Simulation summary

Q: What does r²SCAN+rVV10 give for Bi2O2Se(103) covered by NbIr3(110)?
A: The shortest nearest-neighbour distance across the interface is 2.06 Å.

Q: What does r²SCAN+rVV10 give for SnO(001) covered by Pd4S(100)?
A: The shortest nearest-neighbour distance across the interface is 2.63 Å and the dipole potential step across the interface is 0.803 eV.